DFT results

Ag$_{3}$Br$_{2}$F$_{6}$In (C2/m) was studied in r2SCAN, where its energy above the hull (EAH) equals 56 meV/atom, its cohesive energy per atom equals 3.08 eV per atom, its DOS at the Fermi level equals 0.34 per eV per atom, its band-structure Sommerfeld coefficient γ$_{band}$ equals 9.5 mJ/(mol K²) and its crystal density equals 5.54 g/cm^3.

Within r2SCAN, HfCo6Al5 (Cmmm) is found to have an energy above the hull (EAH) of 42 meV/atom, a cohesive energy per atom of 4.89 eV per atom, a DOS at the Fermi level of 0.24 per eV per atom, a band-structure Sommerfeld coefficient γ$_{band}$ of 6.8 mJ/(mol K²), a crystal density of 7.57 g/cm^3 and a formation energy with SOC of -0.504 eV per atom.

AgCuSi$_{2}$Y (I-4m2) was studied in r2SCAN, where its energy above the hull (EAH) equals 43 meV/atom, its cohesive energy per atom equals 4.53 eV per atom, its DOS at the Fermi level equals 0.19 per eV per atom, its band-structure Sommerfeld coefficient γ$_{band}$ equals 2.30 mJ/(mol K²) and its crystal density equals 6.17 g/cm^3.

Within r2SCAN, AgPt$_{2}$W (P4/mmm) is found to have an energy above the hull (EAH) of 48 meV/atom, a cohesive energy per atom of 5.76 eV per atom, a DOS at the Fermi level of 0.42 per eV per atom, a band-structure Sommerfeld coefficient γ$_{band}$ of 3.96 mJ/(mol K²), a crystal density of 17.96 g/cm^3 and a formation energy with SOC of -0.192 eV per atom.

Within r2SCAN, LaPdAu11 (C2/m) is found to have an energy above the hull (EAH) of 12 meV/atom, a cohesive energy per atom of 3.79 eV per atom, a DOS at the Fermi level of 0.27 per eV per atom, a band-structure Sommerfeld coefficient γ$_{band}$ of 8.3 mJ/(mol K²), a crystal density of 16.12 g/cm^3 and a formation energy with SOC of -0.279 eV per atom.

Within r2SCAN, Er$_{3}$Ge$_{13}$Rh$_{4}$ (Pm-3n) is found to have an energy above the hull (EAH) of 73 meV/atom, a DOS at the Fermi level of 0.27 per eV per atom, a band-structure Sommerfeld coefficient γ$_{band}$ of 12.8 mJ/(mol K²) and a crystal density of 8.68 g/cm^3.

Within r2SCAN, GaSrY (Cmcm) is found to have an energy above the hull (EAH) of 83 meV/atom, a cohesive energy per atom of 3.34 eV per atom, a DOS at the Fermi level of 0.62 per eV per atom, a band-structure Sommerfeld coefficient γ$_{band}$ of 4.41 mJ/(mol K²) and a crystal density of 3.98 g/cm^3.

Ag$_{3}$Au$_{4}$ (I4/mmm) was studied in r2SCAN, where its energy above the hull (EAH) equals 43 meV/atom, its cohesive energy per atom equals 3.22 eV per atom, its DOS at the Fermi level equals 0.25 per eV per atom, its band-structure Sommerfeld coefficient γ$_{band}$ equals 4.20 mJ/(mol K²), its crystal density equals 14.97 g/cm^3 and its formation energy with SOC equals -0.023 eV per atom.